Simulation summary

r2SCAN run on Y3ZnGa12 (P4/mmm) finished: colour parameter L* = 90, a* = 0.00, CIE b* = 0.00, chroma C* = 0.00
r2SCAN run on Y5Ge3 (P6_3/mcm) finished: square root of the per-axis mean-square displacement (MSD) of Y at 0 K = 0.041 Å, square root of the per-axis mean-square displacement (MSD) of Ge at 0 K = 0.043 Å
r²SCAN+U run on NbVO4 (P2_1/c) finished: magnetic moment per atom = 0.00 μB/atom
r2SCAN run on Ti2TaW2Mo4 (C2/m) finished: shortest W–W distance = 2.64 Å, shortest Mo–Mo distance = 2.67 Å, nearest-neighbour Ti–Mo distance = 2.73 Å, nearest-neighbour Ta–Mo distance = 2.75 Å
r2SCAN run on W2RuIr5 (Amm2) finished: DOS at EF = 0.46 per eV per atom
r2SCAN run on Y5Au2 (C2/c) finished: mean Bader atomic volume of yttrium = 22.1 Å^3, mean Bader atomic volume of gold = 43.9 Å^3
r²SCAN+rVV10 run on film of fcc Al (100) on rhombohedral Ca2AsI (10-14) (remark: this method failed a lab check: work of separation) finished: work of interfacial separation = 0.71 J/m^2
r2SCAN run on ScZrPdIn (P4mm) finished: ρ × λ (worst axis) = 13.8 ×10⁻¹⁶ Ω m²